DFT results

Task: estimate the PET-OMat-S (machine-learned potential) result for Ru6In5P [Immm].
Answer: conventional cell volume 389.6 Å³ and number of formula units Z 2

Q: What does r2SCAN+rVV10 give for Hf<sub>2</sub>Sc<sub>3</sub>Cs<sub>3</sub>S<sub>10</sub> [No. 8]?
A: The cell volume V is 988.6 Å³ and the number of formula units Z is 2.

Q: What does r2SCAN give for Hf<sub>6</sub>ON<sub>2</sub> [No. 162]?
A: The volume of the unit cell (Z = 1) is 137.5 Å³ and the volume per atom is 15.28 Å³.

Task: estimate the PET-MAD-S 1.6 (machine-learned potential) result for InCdCuO<sub>3</sub> [No. 156].
Answer: volume of the conventional unit cell 73.02 Å³ and number of atoms in the cell 6

Task: estimate the r2SCAN+rVV10 result for GaSbS [No. 62].
Answer: conventional cell volume (Z = 4) 295.9 Å³

Task: estimate the PBEsol result for HgBeS<sub>2</sub> [No. 33].
Answer: volume of the conventional unit cell (16 atoms) 300.7 Å³

Q: What does PBEsol give for Sc5S2 [C2/c]?
A: The cell volume V (Z = 4) is 544.0 Å³.

Task: estimate the optB88-vdW result for Al<sub>2</sub>Ta<sub>3</sub>Ti<sub>3</sub>C<sub>4</sub> [No. 164].
Answer: volume of the unit cell 156.4 Å³, number of formula units Z 1 and volume per atom 13.04 Å³

Task: estimate the r2SCAN result for In<sub>2</sub>CsF<sub>7</sub> [No. 65].
Answer: conventional cell volume (20 atoms) 317.0 Å³

Task: estimate the optPBE-vdW result for MgBaO<sub>2</sub> [No. 152].
Answer: unit cell volume (12 atoms) 208.2 Å³

Task: estimate the PET-OMat-S (machine-learned potential) result for ST12 carbon.
Answer: cell volume V (12 atoms) 67.98 Å³

Task: estimate the r2SCAN result for PtPd<sub>5</sub>ScMg [No. 24].
Answer: volume of the unit cell 494.3 Å³, number of formula units Z 4 and volume per atom 15.45 Å³

Task: estimate the PBEsol result for ZnBeGe<sub>2</sub>P<sub>2</sub>As<sub>2</sub> [No. 1].
Answer: conventional cell volume 157.1 Å³ and number of atoms in the cell 8

Task: estimate the PET-OMat-S (machine-learned potential) result for NbTaTe<sub>8</sub> [No. 89].
Answer: unit cell volume 300.4 Å³, number of formula units Z 1 and volume per atom 30.04 Å³

Q: What does r2SCAN give for BiCuO3 [P21/c]?
A: The cell volume V is 272.2 Å³ and the number of formula units Z is 4.

Q: What does rev-vdW-DF2 give for BaGaAlSe4 [P4/nbm]?
A: The cell volume V (14 atoms) is 414.4 Å³.